Calculated properties

| Crystal | Symmetry | Functional | Volume [Å³ per atom] |
|---|---|---|---|
| Mg3AgZn8 | P3m1 | r2SCAN | 15.7 |